First-principles data

With r2SCAN meta-GGA, we obtain for SrCaPd2H4 (space group Pmma, no. 51) a volume of the unit cell of 208.6 Å³ and a number of formula units Z of 2.